Computed values

DFT (PBE) run on SiGe [P-3m1, no. 164] finished: cell volume = 176.6 Å³, number of atoms in the cell = 8
PET-OMat-S (machine-learned potential) run on Cd4S3Te [Pmm2] finished: cell volume = 227.5 Å³, number of atoms in the cell = 8, volume per atom = 28.44 Å³
r2SCAN meta-GGA run on CaPt2Al2 [I4/mmm, no. 139] finished: cell volume (Z = 2) = 187.1 Å³
r2SCAN meta-GGA run on Hf3Os2IrGe3 [Ima2, no. 46] finished: cell volume = 586.1 Å³, number of formula units Z = 4, volume per atom = 16.28 Å³
r2SCAN meta-GGA run on simple cubic Sn finished: cell volume (1 atom) = 28.57 Å³, volume per atom = 28.57 Å³
r2SCAN+rVV10 run on K2ThP2 [P-3m1, no. 164] finished: cell volume = 147.0 Å³, number of formula units Z = 1
rev-vdW-DF2 run on As2Se5 [Fdd2, no. 43] (remark: doubtful: it relaxed to a cell whose proportions differ from the given one's by over 8%) finished: cell volume (56 atoms) = 1673 Å³
DFT (PBEsol) run on cubic perovskite AgTaO3 finished: cell volume = 61.70 Å³, number of atoms in the cell = 5
DFT (PBEsol) run on AcLuSe3 [Cmcm, no. 63] finished: cell volume (20 atoms) = 538.6 Å³
r2SCAN meta-GGA run on Hf2MoGa [P4/mmm, no. 123] finished: cell volume (4 atoms) = 73.16 Å³
BEEF-vdW run on Ca2Rh3Mg [R-3m] finished: cell volume (hexagonal axes, Z = 3) = 347.8 Å³, volume per atom = 19.32 Å³
r2SCAN+rVV10 run on KAgPuBr5 [C2/c, no. 15] finished: cell volume (Z = 4) = 1095 Å³, volume per atom = 34.23 Å³
r2SCAN meta-GGA run on Cs3LaBi2 [Ibam, no. 72] finished: cell volume = 1365 Å³, number of atoms in the cell = 24
PET-MAD-S 1.6 (machine-learned potential) run on ZrAgAl [P6_3/mmc, no. 194] finished: cell volume = 111.4 Å³, number of atoms in the cell = 6, volume per atom = 18.57 Å³
r2SCAN+rVV10 run on Na2LiSn3N3 [Cmc2_1, no. 36] finished: cell volume = 602.3 Å³, number of atoms in the cell = 36, volume per atom = 16.73 Å³
DFT-LDA run on NbBiCl [R3m, no. 160] finished: cell volume (hexagonal axes) = 208.7 Å³, number of atoms in the cell = 9
DFT (PBEsol) run on Os4Si3 [Pnma, no. 62] finished: cell volume (28 atoms) = 362.3 Å³
GAM run on NbOsP [F-43m, no. 216] finished: cell volume (Z = 4) = 195.3 Å³
DFT (PBE) run on InGa4As5 [Imm2, no. 44] finished: cell volume = 497.1 Å³, number of formula units Z = 2
r2SCAN+U run on CsFeF4 [P4/nmm] finished: cell volume (24 atoms) = 399.8 Å³
r2SCAN meta-GGA run on SrTl2P2 [P6_3/mmc, no. 194] finished: cell volume = 279.1 Å³, number of atoms in the cell = 10
EAM (force field) run on CuPt4 [I4/m, no. 87] finished: cell volume (Z = 2) = 141.5 Å³, volume per atom = 14.15 Å³
r2SCAN meta-GGA run on Li2LaLuTe4 [P2/m, no. 10] finished: cell volume (8 atoms) = 240.1 Å³, volume per atom = 30.02 Å³
r2SCAN+U run on LiFeF4 [Cmmm, no. 65] finished: cell volume = 129.7 Å³, number of atoms in the cell = 12